r2SCAN run on Pb(SeO3)2 (P21/c) finished: magnetic moment per formula unit = 0.00 μB
r²SCAN+rVV10 run on LuMoO4 (P2/c) finished: magnetic moment per formula unit = 0.00 μB
LDA run on cobaltous oxide (I-4m2) finished: magnetic moment per formula unit = 0.00 μB
r²SCAN+rVV10 run on In4TiS4 (P21/c) finished: magnetic moment per formula unit = 0.00 μB
PBE run on PrRu2Zn2B (P4/mmm) (remark: 4f moments left out) finished: magnetic moment per formula unit = 0.00 μB
PBEsol+SOC run on 2H-vanadium(IV) sulfide (P63/mmc) (remark: other calculations of this phase find no net moment) finished: magnetic moment per formula unit = 0.78 μB
r2SCAN run on Co2RuGa3 (P4/mmm) finished: magnetic moment per formula unit = 0.00 μB
r²SCAN+rVV10 run on Li2HgSnTe4 (I-4) finished: magnetic moment per formula unit = 0.00 μB